MgHg4Te5 in No. 119
functional: G₀W₀@HSE06 with spin-orbit coupling
E_inv (G0W0, negative for inverted bands): 0.40 eV
class margin from G₀W₀ quasiparticle energies: 0.40 eV